Computed values

PBEsol predicts that CGaTi$_{2}$ in R3m has a formation energy per atom of -0.81 eV atom⁻¹.
r²SCAN predicts that In$_{6}$Pd$_{4}$Sr in P$\bar{6}$m2 has a formation energy per atom of -0.60 eV atom⁻¹.
MACE-MPA-0 (machine-learned potential) predicts that Cd$_{2}$HgSe$_{2}$Te in P3m1 has a formation energy per atom of -0.46 eV atom⁻¹.
r²SCAN predicts that AgCo$_{2}$In$_{2}$Sc$_{5}$ in P4/mbm has a formation energy per atom of -0.31 eV atom⁻¹.
r2SCANh predicts that BaCs$_{4}$KNi$_{6}$O$_{12}$ in P$\bar{1}$ has a formation energy per atom of -1.47 eV atom⁻¹.
r²SCAN gives Zr2Ni3 in Fdd2 a formation energy per atom of -0.40 eV atom⁻¹.
HSE06 predicts that GeTi in P2$_{1}$3 (remark: doubtful: it includes the strain energy of another functional's geometry) has a formation energy per atom of -0.47 eV atom⁻¹.
r²SCAN gives a random alloy of Nb1.875Fe0.125O5 in C2/c a formation energy per atom of -2.76 eV atom⁻¹.
r²SCAN gives GaS$_{2}$Sc$_{6}$Te$_{3}$ in C2/m a formation energy per atom of -1.47 eV atom⁻¹.
r²SCAN gives MnN$_{4}$VZn$_{3}$ in P$\bar{4}$ a formation energy per atom of -0.43 eV atom⁻¹.
HSE06 gives Au$_{2}$CdSc$_{4}$Tl in P4/mmm (2/2 superlattice) a formation energy per atom of -0.60 eV atom⁻¹.
HSE06 gives Mg$_{2}$O$_{6}$PY in R3 a formation energy per atom of -2.75 eV atom⁻¹.